Computed values

[PBEsol] orthorhombic Ti₈Pb₃Ge (space group No. 44): cell volume V = 425.1 Å³, number of formula units Z = 2, volume per atom = 17.71 Å³
[r²SCAN] rhombohedral Sr₄SnTe₅ (space group No. 166): unit cell volume (hexagonal axes, 30 atoms) = 1104 Å³
[PBEsol+SOC] cubic CsVN₂ (space group No. 227): cell volume V (32 atoms) = 567.8 Å³
[PBEsol] cubic RuLiZn₂ (space group No. 225): cell volume V = 208.2 Å³, number of formula units Z = 4, volume per atom = 13.02 Å³